Computed values

compound, symmetry, functional, result
Ba3Ta2Se9, #14, vdW-DF3-opt2, unit cell volume (56 atoms) 1569 Å³
MgHg4Se5, I-4m2, DFT-PBEsol, unit cell volume (20 atoms) 568.6 Å³
KVN2, #227, DFT-r2SCAN, unit cell volume (Z = 8) 552.6 Å³
Sr2CuSi, #38, DFT-r2SCAN, unit cell volume (8 atoms) 225.0 Å³
LaCoZn, #189, DFT-PBEsol, unit cell volume 165.1 Å³; number of atoms in the cell 9
kesterite Cu2ZnGeS4, #82, DFT-r2SCAN, unit cell volume 296.5 Å³; number of formula units Z 2
CaFeSi, #194, DFT-PBE, unit cell volume 350.5 Å³; number of formula units Z 6
MnFe, Pmmn, DFT-r2SCAN, unit cell volume (Z = 2) 40.45 Å³
Ag2CdGeTe4, #82, PET-OMat-S (machine-learned potential), unit cell volume 532.3 Å³; number of atoms in the cell 16
RbCdPO4, #82, DFT-PBEsol, unit cell volume (14 atoms) 263.0 Å³; volume per atom 18.79 Å³
ordered GaP0.25As0.75, #160, PET-OMAD-S (machine-learned potential), "unit cell volume (hexagonal axes, 24 atoms) 528.7 Å³"
ScMnRhPt, #216, DFT (LDA), unit cell volume (16 atoms) 237.6 Å³; volume per atom 14.85 Å³